Computed values

hexagonal KC6(0001) slab (P6/mmm) by r²SCAN -> surface energy 0.20 J/m2
CaZnF4 (I41/a), (213) surface by r2SCAN+rVV10 (remark: perhaps lowered by a distortion) -> surface energy 0.69 J/m2
TaMo (P4/nmm), (100) surface, 9.6 Å film by EAM (force field) -> surface energy 2.49 J/m2
tetragonal ZrTiSn(100) slab (I4/mmm), 7.9 Å film by HSE06 (remark: doubtful: it includes the strain energy of another functional's geometry) -> surface energy 1.91 J/m2
fcc Au(111) slab by r²SCAN -> surface energy 0.87 J/m2; vs lab value: Au (Fm-3m): mean surface energy = 1.41 J/m² (near melting point)
monoclinic Na2SnSe3(110) slab (P21/c) by r²SCAN -> surface energy 0.24 J/m2
ThRu2Ge2 (I4/mmm), (103) surface by r²SCAN -> surface energy 1.53 J/m2
rhombohedral Zr2Nb2C3(11-20) slab (R-3m), 8.0 Å film by MACE-MPA-0 (machine-learned potential) -> surface energy 2.44 J/m2
CuSeO3 (P-1), (010) surface by r²SCAN -> surface energy 0.14 J/m2
triclinic Y6OsI10(001) slab (P-1), terminated by I over I and I by r2SCAN+rVV10 -> surface energy 0.19 J/m2
orthorhombic BaPd5Si2(100) slab (Immm) by r²SCAN -> surface energy 1.08 J/m2
cubic Co2InGe(111) slab (Fm-3m) by r²SCAN -> surface energy 0.87 J/m2